Computed values

| formula | space group | functional | result |
|---|---|---|---|
| K5O2Cl | I4/mcm | DFT (r2SCAN) | field gradient Vzz (O) -2.34 ×10²¹ V/m²; field gradient's asymmetry (O) 0.92; quadrupole coupling size (O) 1.45 MHz; highest NQR line (O) 0.389 MHz; field gradient Vzz (Cl) -0.82 ×10²¹ V/m²; field gradient's asymmetry (Cl) 0.00 |
| Ti3Fe2Ga3 | P-62m | DFT (r2SCAN) | field gradient Vzz (Ga) -6.54 ×10²¹ V/m²; field gradient's asymmetry (Ga) 0.82; quadrupole coupling size (Ga) 27.0 MHz; highest NQR line (Ga) 14.9 MHz |
| RhRu3Y2 | R-3m | DFT (r2SCAN) | field gradient Vzz (Y) -0.93 ×10²¹ V/m²; field gradient's asymmetry (Y) 0.00; field gradient Vzz (Ru) 3.49 ×10²¹ V/m²; field gradient's asymmetry (Ru) 0.59; quadrupole coupling size (Ru) 38.8 MHz; highest NQR line (Ru) 11.0 MHz |
| Cu2NiMn | I-4m2 | DFT (r2SCAN) | field gradient Vzz (Mn) -0.83 ×10²¹ V/m²; field gradient's asymmetry (Mn) 0.00; quadrupole coupling size (Mn) 6.61 MHz; highest NQR line (Mn) 1.98 MHz; field gradient Vzz (Ni) 0.81 ×10²¹ V/m²; field gradient's asymmetry (Ni) 0.00 |
| RaSbO2Cl | Cmcm | DFT (r2SCAN) | field gradient Vzz (Ra) -2.70 ×10²¹ V/m²; field gradient's asymmetry (Ra) 0.64; field gradient Vzz (Sb) -29.8 ×10²¹ V/m²; field gradient's asymmetry (Sb) 0.29; quadrupole coupling size (Sb) 392 MHz; highest NQR line (Sb) 116 MHz |
| Ni2LuB2C | I4/mmm | DFT (r2SCAN) | field gradient Vzz (Lu) 16.5 ×10²¹ V/m²; field gradient's asymmetry (Lu) 0.00; quadrupole coupling size (Lu) 1391 MHz; highest NQR line (Lu) 298 MHz; field gradient Vzz (Ni) 2.32 ×10²¹ V/m²; field gradient's asymmetry (Ni) 0.00 |
| Ga2La3 | P4/mbm | DFT (r2SCAN) | field gradient Vzz (Ga) -0.98 ×10²¹ V/m²; field gradient's asymmetry (Ga) 0.20; quadrupole coupling size (Ga) 4.05 MHz; highest NQR line (Ga) 2.04 MHz |
| Ra6EuCl2F12 | P-6 | DFT (r2SCAN) | field gradient Vzz (Eu) 12.1 ×10²¹ V/m²; field gradient's asymmetry (Eu) 0.00; quadrupole coupling size (Eu) 265 MHz; highest NQR line (Eu) 79.5 MHz |
| ordered AuIn0.5Ga0.5 | P2_1/m | DFT (r2SCAN) | field gradient Vzz (In) 3.70 ×10²¹ V/m²; field gradient's asymmetry (In) 0.20; quadrupole coupling size (In) 69.0 MHz; highest NQR line (In) 11.5 MHz; field gradient Vzz (Ga) 3.11 ×10²¹ V/m²; field gradient's asymmetry (Ga) 0.86 |
| Sn3NiCa2 | Fmmm | DFT (r2SCAN) | field gradient Vzz (Ni) -0.70 ×10²¹ V/m²; field gradient's asymmetry (Ni) 0.39; quadrupole coupling size (Ni) 2.75 MHz; highest NQR line (Ni) 1.41 MHz |
| NaPmSe2O8 | I-4m2 | DFT (r2SCAN) | field gradient Vzz (Na) 0.052 ×10²¹ V/m²; field gradient's asymmetry (Na) 0.00; quadrupole coupling size (Na) 0.130 MHz; highest NQR line (Na) 0.065 MHz |
| MnY3Ca3S8 | R-3m | DFT (r2SCAN) | field gradient Vzz (Ca) -0.74 ×10²¹ V/m²; field gradient's asymmetry (Ca) 0.94; quadrupole coupling size (Ca) 0.727 MHz; highest NQR line (Ca) 0.141 MHz; field gradient Vzz (Y) 2.65 ×10²¹ V/m²; field gradient's asymmetry (Y) 0.70 |